Simulation summary

Calculations on NbFeGe [P6̄2m, No. 189] with r2SCAN yield a heat of formation of -0.35 eV/atom.